## La₆PdGe₂ in P-62m, no. 189
r2SCAN results
magnetisation μ_0M: 0.083 T
spin polarization ratio at the Fermi level: 47 %

## SrMg(CO3)2 in R-3, at 300 K
r2SCAN results
constant-volume heat capacity: 2.27 MJ/(m³ K)

## TiMoAlC (11-20) in P6₃mc, no. 186, 7.5 Å thick layer
v2-sregTM results
WF: 3.72 eV

## Ba2BiZnO5 in Cmc21
r2SCAN results
calculated bandgap energy: 0.00 eV

## Co₃Ni₅ in I-4m2, no. 119
HSE06 results
average volume per atom: 11.2 Å3/atom

## CaCu3SnTc3O12 in P21/m
r2SCAN+U results
remark: the magnetic order is undecided
net magnetization: 0.15 μB/atom

## Mn₂CrO₅ in P2/c, no. 13
r2SCAN+U results
zz component of the Cr electric-field-gradient tensor in its principal axis system: -2.39 ×10²¹ V/m²
η of the EFG at Cr: 0.63
unsigned quadrupole coupling constant (QCC) of Cr: 8.67 MHz
maximum chromium nuclear quadrupole resonance (NQR) frequency: 4.62 MHz

## CuInUTe₃ in Cmcm, no. 63
r2SCAN+rVV10 results
size of the spin moment per uranium atom with spin-orbit interaction included: 2.06 μB
total m_s (with SOC): 1.93 μB per formula unit

## CdTe in P4₂/mnm, no. 136
HSE06+D3 results
calculated bandgap energy: 1.79 eV
measured: CdTe (phase not stated): band gap = 1.5 eV (bulk crystal)

## ZnO in Pm-3n, no. 223
r2SCAN results
n-type DOS effective mass: 0.26 m_e
effective density of states in the conduction band at 300 K: 3.3e+18 cm⁻³
energy separation between the two lowest conduction bands: 4.61 eV
effective hole mass: 1.7 m_e
valence-band density-of-states effective mass: 4.4 m_e
N_V (300 K): 2.3e+20 cm⁻³
measured: ZnO (wurtzite, P63mc): hole mass = 0.59 m_e

## Ag₂HgSiS₄ in Pmn2₁, no. 31, (001) biaxial strain, ε = -1.5%
PBEsol results
calculated bandgap energy: 0.56 eV

## Ni₈Zn₅HgGe₂ in Cmmm, no. 65
MGGAC results
calculated bandgap energy: 0.00 eV

## In₃AlF₆ in Immm, no. 71
r2SCAN results
In 5s electron count per atom (filled states): 1.7
DOS-weighted average of E − E_VBM over occupied In 5s states: -1.51 eV
In 5p electron count per atom (filled states): 0.5
DOS-weighted average of E − E_VBM over occupied In 5p states: -3.54 eV
Al 3p electron count per atom (filled states): 0.5
DOS-weighted average of E − E_VBM over occupied Al 3p states: -5.48 eV

## Y₃SnN in Pm-3m, no. 221
r2SCAN results
ΔH_f: -1.20 eV atom⁻¹

## amorphous zirconium yttrium oxide (Y/(Zr+Y) = 0.07)
r2SCAN+rVV10 results
remark: a learned potential made the glass
amorphous limit of thermal conductivity (Cahill–Pohl) at 300 K: 1.1 W/mK
high-temperature limit of the Cahill-Pohl minimum thermal conductivity: 1.3 W/mK
v_L: 6.00 km s⁻¹
shear wave speed: 3.18 km s⁻¹

## Pd5In in C2/m
r2SCAN results
ρ × λ (worst axis): 14.7 ×10⁻¹⁶ Ω m²

## CaPtAl₂ in Cmcm, no. 63
PET-OMat-S (machine-learned potential) results
ΔH_f: -0.86 eV atom⁻¹

## Sr₂RhSe₃F in P2₁/c, no. 14
r2SCAN results
ΔH_f: -2.04 eV atom⁻¹

## SrPdAgSi₂ in I-4m2, no. 119
r2SCAN results
avg. Bader vol. (Sr): 17.6 Å^3
avg. Bader vol. (Pd): 21.0 Å^3
avg. Bader vol. (Ag): 19.8 Å^3
avg. Bader vol. (Si): 18.8 Å^3

## HfS2 on HfSe2
r2SCAN+rVV10 with HSE06 band edges results
remark: this method failed a lab check: barrier for holes
valence-band offset (bottom layer minus the top layer): 0.994 eV

## NaAu(SO₄)₂ in P2₁/c, no. 14
r2SCAN results
Au 5d electron count per atom (filled states): 8.9
DOS-weighted average of E − E_VBM over occupied Au 5d states: -3.25 eV
S 3p electron count per atom (filled states): 1.3
DOS-weighted average of E − E_VBM over occupied S 3p states: -6.11 eV
O 2p electron count per atom (filled states): 4.8
DOS-weighted average of E − E_VBM over occupied O 2p states: -3.07 eV

## NpOBr in P4/nmm, no. 129
r2SCAN+rVV10 shifted to the HSE06 gap results
long-wavelength refractive index: 2.22
ion-clamped dielectric constant: 4.95
refractive index at 589 nm: 2.33
double refraction at long wavelengths: 0.110
double refraction for 589 nm light: 0.171
reciprocal dispersive power: 11

## Sc₃Hf₂Cu₃ in Immm, no. 71
r2SCAN results
imaginary part of the dielectric constant due to interband transitions at 3 eV: 12
imaginary part of the dielectric constant due to interband transitions at 5 eV: 7.8

## BaSr₂Ca₂Si₂N₆ in C2/c, no. 15
an estimate of Ce³⁺'s light (r2SCAN+U ΔSCF and a learned potential's force constants) results
estimated Ce³⁺ Stokes shift: 0.70 eV
estimated bandwidth of each component of the Ce³⁺ emission doublet at 300 K: 342 meV

## Y₂Zn₂Te (0001) in P-6m2, no. 187
r2SCAN+rVV10 results
WF: 4.39 eV

## Rb2AuNpO6 in I4/mmm
r2SCAN results
n-type DOS effective mass: 46 m_e
effective density of states in the conduction band at 300 K: 7.7e+21 cm⁻³
energy separation between the two lowest conduction bands: 0.36 eV
effective hole mass: 1.2 m_e
valence-band density-of-states effective mass: 3.6 m_e
N_V (300 K): 1.7e+20 cm⁻³

## Al₂PSb in Pmc2₁, no. 26, +1.2% uniaxial deformation along [001]
PBEsol results
remark: without LO-TO splitting
top zone-centre optical mode: 413 cm-1

## Ag4Cu in C2/m
r2SCAN-L results
DOS within ~0.4 eV of E_F: 0.275 states/eV per atom

## P in place of Si at the interface of NiSi2(001) on Si(001), 1.69×10¹⁴ per cm²
r2SCAN results
remark: an idealized interface; this method failed its lab check
solute segregation energy ΔE_seg referenced to a bulk-like site in Si: -0.30 eV
segregation energy from bulk NiSi₂: -0.66 eV
impurity energy in bulk NiSi₂ relative to bulk silicon: 0.36 eV

## Ag₂AuZn₄ in Cmmm, no. 65
r2SCAN results
real dielectric function ε_1(633 nm): -19
ε_2 at 633 nm: 12

## Ba₀.₅Sr₀.₅TiO₃/SrTiO₃ heterostructure on a (001) Ba₀.₅Sr₀.₅TiO₃ substrate
a dielectric-dependent hybrid + SOC results
valence-band offset (first layer minus the second layer): 0.032 eV
calculated energy gap of the first layer: 3.286 eV
calculated energy gap of the second layer: 3.413 eV

## BaPdSe in P2₁3, no. 198
r2SCANh results
average volume per atom: 27.0 Å3/atom